Simulation summary

Mg2Pt5Cu (space group I4/mmm) was studied in r2SCAN meta-GGA, where its shear modulus equals 82.2 GPa, its Young modulus equals 216 GPa, its Poisson's ratio equals 0.31, its calculated density equals 15.2 g/cm^3, its bulk modulus B equals 191 GPa and its A_U equals 0.65.
Within r2SCAN meta-GGA, the (210) surface of W₄Tc intermetallic (space group I4/m, No. 87) is found to have a vacuum work function of 4.52 eV.
Y3N2 (space group R-3m) was studied in r2SCAN meta-GGA, where its volume per atom equals 18.5 A^3/atom.
the calcium nickel carbide CaNiC₂ (space group Amm2, No. 38) was studied in r2SCAN meta-GGA, where its reflectivity for light of wavelength 450 nm equals 34 %, its reflectivity for light of wavelength 550 nm equals 40 %, its reflectivity for light of wavelength 633 nm equals 42 % and its reflectivity for light of wavelength 650 nm equals 42 %.
the barium magnesium oxide BaMg₂O₃ (space group Immm, No. 71) ((010) biaxial strain, ε_∥ = -2.25%, ε_⊥ = 0) was studied in GGA-PBEsol, where its mean NN distance equals 2.112 angstrom, its minimum first-shell coordination distance d_min of Mg equals 1.975 angstrom and its maximum first-shell bond length around magnesium equals 2.103 angstrom.
SrNi5Si2 (space group Immm) was studied in r2SCAN meta-GGA, where its imaginary part of the interband dielectric function at 0.5 eV equals 68, its imaginary part of the interband dielectric function at 0.75 eV equals 51, its imaginary part of the interband dielectric function at 1 eV equals 40, its imaginary part of the interband dielectric function at 1.25 eV equals 30, its imaginary part of the interband dielectric function at 1.5 eV equals 25 and its imaginary part of the interband dielectric function at 2 eV equals 16.
Fm-3m RbBr(100) on I4/mmm Sr4As2O(001), fit 2 was studied in r2SCAN+rVV10 with HSE06 band edges, where its valence band step from Sr₄As₂O to RbBr equals -3.37 eV and its conduction band step from Sr₄As₂O to RbBr equals 0.247 eV.
the tungsten manganese boride W₂MnB₂ (space group Immm, No. 71) was studied in r2SCAN meta-GGA, where its zz component of the B electric-field-gradient tensor in its principal axis system equals -0.39 ×10²¹ V/m², its η_Q(B) equals 0.28, its size of the B NMR quadrupolar coupling C_Q equals 0.382 MHz and its maximum boron nuclear quadrupole resonance (NQR) frequency equals 0.193 MHz.
Within r2SCAN meta-GGA, the lanthanum platinum antimonide La₂Pt₆Sb (space group C2/m, No. 12) is found to have a second-order elastic constant C11 of 205 GPa, a second-order elastic constant C12 of 112 GPa, a second-order elastic constant C13 of 117 GPa, a second-order elastic constant C22 of 233 GPa, a second-order elastic constant C23 of 122 GPa and a second-order elastic constant C33 of 209 GPa.
Within r2SCAN meta-GGA, VNi₄Ru intermetallic (space group Cmcm, No. 63) is found to have an average atomic basin volume of vanadium from Bader analysis of 9.1 Å^3, an average atomic basin volume of nickel from Bader analysis of 11.0 Å^3 and an average atomic basin volume of ruthenium from Bader analysis of 14.5 Å^3.
Within r2SCAN meta-GGA, Pd20Sb7 (space group R-3) is found to have a DOS at the Fermi level of 0.34 per eV per atom.
cubic Ca₄Al₆O₁₂(SO₄) was studied in r2SCAN meta-GGA, where its zz component of the Ca electric-field-gradient tensor in its principal axis system equals 3.66 ×10²¹ V/m², its η_Q(Ca) equals 0.00, its size of the Ca NMR quadrupolar coupling C_Q equals 3.61 MHz, its maximum calcium nuclear quadrupole resonance (NQR) frequency equals 0.774 MHz, its zz component of the Al electric-field-gradient tensor in its principal axis system equals 0.66 ×10²¹ V/m² and its η_Q(Al) equals 0.00.